Calculated properties

KTlUCl6 (space group P-31c, no. 163) was studied in r2SCAN+U, where its effective density of states for holes at room temperature equals 3.5e+20 cm^-3, its VB1–VB2 splitting in the spin channel of the VBM equals 0.00 eV and its splitting between the highest spin-up and highest spin-down valence states equals 0.90 eV.

Within r2SCAN+rVV10 shifted to the HSE06 gap, Ba4Sb4Se11 (space group Pnnm, no. 58) is found to have a na(589 nm) of 3.83, a real part of the refractive index for E ∥ b at 589 nm of 3.48 and a nc(589 nm) of 4.14.

Within PBEsol+DMFT, CoCu3Pt4 (space group P4/mmm, no. 123) is found to have a maximum long-time d-shell magnetic moment in the paramagnetic phase of 1.638 Bohr magnetons, a maximum short-time (τ = 0) d-shell moment of 1.917 Bohr magnetons and a quasiparticle mass enhancement of 2.246.

Within r2SCAN with HSE06 band edges, a sulfur-on-zinc antisite (SZn) in Zn2OS (space group I-42d, no. 122) (remark: further charges may be stable) is found to have a zero-phonon energy for electron capture at a centre of charge +2 of 1.50 eV, a relaxation energy for electron capture in charge state +2 of 1.48 eV, an average vibrational quantum for electron capture by a centre of charge +2 of 28 meV, a lower bound on the Huang–Rhys factor S for electron capture in charge state +2 of 52.7 and a classical energy barrier to non-radiative electron capture by the defect in charge state +2 of 0.00 eV.

Within DFT (r2SCAN), Ag2Ru2O7 (space group C2/m, no. 12) is found to have an energy above the ground-state hull of 40 meV atom⁻¹, an energy of cohesion of 4.17 eV atom⁻¹ and a crystal density of 5.21 g/cm³.

Within r2SCAN shifted to the HSE06 gap, Tl2UF8 (space group I4/mmm, no. 139) is found to have a refractive index perpendicular to the c axis at 589 nm of 1.89 and a nc(589 nm) of 1.97.

Within PET-OMAD-S (machine-learned potential), TiSi2C3 (space group P3m1, no. 156) is found to have a lowest optical phonon frequency at Γ (imaginary shown as negative) of 69.36 1/cm.

Within DFT (r2SCAN), Cd2OS (space group Cm, no. 8) is found to have a per-atom electron population of the occupied Cd(4d) states of 9.9, a VBM-referenced center of mass of the occupied Cd 4d partial DOS of -7.28 eV, a per-atom electron population of the occupied O(2p) states of 5.3, a VBM-referenced center of mass of the occupied O 2p partial DOS of -2.27 eV, a per-atom electron population of the occupied S(3p) states of 5.2 and a VBM-referenced center of mass of the occupied S 3p partial DOS of -1.92 eV.

Within DFT (r2SCAN), ScGa2AlO6 (space group C2/c, no. 15) is found to have a theoretical minimum direct band gap of 3.97 eV.

Nitrogen on the oxygen site (NO) in Mg3TeO6 (space group R3, no. 146) (Wyckoff position 9b at (0.04, 0.7, 0.77), most favourable chemical potential limit for the defect) was studied in r2SCAN with HSE06 band edges, where its defect formation energy at mid-gap equals 4.14 eV.

Within DFT (r2SCAN), Ta4AuC3 (space group P63/mmc) is found to have a plasma energy ħω_p of 4.25 eV, a Fermi-surface rms average of vF of 4.62 ×10⁵ m/s, a ρ0λ product of 13.3 ×10⁻¹⁶ Ω m², a smallest principal plasma frequency of 3.08 eV, a largest principal plasma frequency of 4.73 eV and a resistivity–mean free path product along the best axis of 10.8 ×10⁻¹⁶ Ω m².

Within PET-OMat-S (machine-learned potential), CuAgAl2O4 (space group P-3m1) (2 + 2 superlattice) is found to have a Tr(κL)/3 at room temperature of 27.71 W m⁻¹ K⁻¹, a κph(300 K) perpendicular to the c axis of 32.13 W m⁻¹ K⁻¹, a κL along the c axis at room temperature of 18.85 W m⁻¹ K⁻¹ and a direction-averaged lattice contribution to the thermal conductivity at room temperature with every element isotopically pure of 27.97 W m⁻¹ K⁻¹.